Calculated properties

Task: estimate the r²SCAN result for ThP (Fm-3m).
Answer: magnetic moment per formula unit 0.00 μB

Q: What does r2SCAN+D3(BJ) give for V3ZrS3Se5 (Cm, monoclinic) (remark: another spin order may be lower)?
A: The net moment per formula unit is 3.24 μB.

Q: What does PW91 give for CrSn2 (P6_422, hexagonal) (remark: not the ground state)?
A: The total magnetic moment per formula unit is 3.00 μ_B.

Task: estimate the r2SCAN+D3(BJ)-ATM result for MoRu (Pm-3m, cubic) (remark: another spin order may be lower).
Answer: magnetic moment 1.35 μB/formula unit

Task: estimate the PBEsol result for (H3O)LiSO4 (R3, rhombohedral).
Answer: total spin moment per formula unit 0.00 μB

Q: What does r²SCAN give for Ba2AgIrO6 (Fm-3m, cubic)?
A: The total magnetization is 3.55 μB per formula unit.

Task: estimate the r²SCAN result for BaLaPd2As2O2 (Pmma, orthorhombic).
Answer: net moment 0.00 μB/formula unit

Q: What does r2SCAN+U give for Co2(PO4)F (I4_1/amd, tetragonal)?
A: The magnetic moment per formula unit is 0.00 μB.

Task: estimate the r2SCAN+rVV10 result for Y5Sn2Sb2 (Cmce, orthorhombic).
Answer: net moment 1.08 μB/formula unit

Task: estimate the r2SCAN+rVV10 result for ZrBeSi (P63/mmc).
Answer: magnetic moment per formula unit 0.00 μB

Task: estimate the PBEsol result for Cr2FeCoO6 (R3) (remark: another spin order may be lower).
Answer: magnetic moment 10.51 μB/formula unit

Task: estimate the BEEF-vdW result for Tb6Mg23 (Fm-3m, cubic) (remark: 4f moments left out).
Answer: magnetic moment per formula unit 0.00 μB

Task: estimate the r²SCAN result for Au3Zn (Pm-3m, cubic).
Answer: net magnetic moment 0.00 μB/formula unit

Q: What does r2SCAN+rVV10 give for cubic Li3Bi (Fm-3m)?
A: The total magnetic moment per formula unit is 0.00 μB.

Q: What does r²SCAN give for LiCo2MoN4 (I-42m, tetragonal)?
A: The net magnetic moment is 0.00 μB per formula unit.

Q: What does PBE0 give for Al24Ge5TcO48 (P2/m, monoclinic) (remark: the magnetic order is undecided)?
A: The total spin moment is 3.00 μB/formula unit.

Task: estimate the PBE result for BaMoAs2O8 (C2/m) (remark: other calculations of this phase find no net moment).
Answer: net magnetic moment 1.99 μB per formula unit

Q: What does r²SCAN give for Ba3PdPt2Mn3Ga3 (Cm, monoclinic) (remark: another spin order may be lower)?
A: The magnetic moment is 11.99 μB per formula unit.

Task: estimate the r²SCAN result for CaFe2O4-type BaGd2O4.
Answer: total magnetic moment per formula unit 0.00 μB

Q: What does r2SCAN+U give for Li3FeNbO5 (C2/c, monoclinic) (remark: the magnetic order is undecided)?
A: The total magnetic moment is 4.0 μB/formula unit.

Task: estimate the LDA result for Sr3Fe2O4I2 (I4/mmm) (remark: another spin order may be lower).
Answer: total magnetization 6.73 μB per formula unit

Q: What does r²SCAN give for SrSc2Hf4S12 (C2/m, monoclinic)?
A: The magnetic moment is 0.00 μB/formula unit.

Q: What does r²SCAN give for Y2Cu15Al2 (R-3m, rhombohedral)?
A: The magnetic moment is 0.00 μB per formula unit.

Q: What does r²SCAN give for SrCaCu4As4 (P4mm, tetragonal)?
A: The magnetic moment per formula unit is 0.00 μB.

Task: estimate the PBEsol result for B2 ScZn (Pm-3m, cubic).
Answer: net moment per formula unit 0.00 μB

Q: What does r2SCAN+D3(BJ) give for HfNb2TiO8 (Cmm2, orthorhombic) (remark: another spin order may be lower)?
A: The magnetic moment is 2.00 μB per formula unit.

Q: What does HSE06 give for MgZrN2 (P3m1, trigonal)?
A: The total magnetic moment is 0.00 μB per formula unit.

Task: estimate the HSE06 result for SrAlSiH (P3m1).
Answer: total spin moment per formula unit 0.00 μB

Task: estimate the BEEF-vdW result for NiNbVO6 (P1, triclinic) (remark: another spin order may be lower).
Answer: magnetic moment 2.00 μB/formula unit

Q: What does r²SCAN give for Fe3Pd5 (Cmmm)?
A: The magnetic moment is 11.55 μB/formula unit.

Q: What does PBEsol give for MoFe3B4 (P-1) (remark: another spin order may be lower)?
A: The magnetic moment per formula unit is 4.13 μB.

Q: What does HISS give for MnOs2Al3 (Cmmm, orthorhombic)?
A: The net moment is 0.00 μB/formula unit.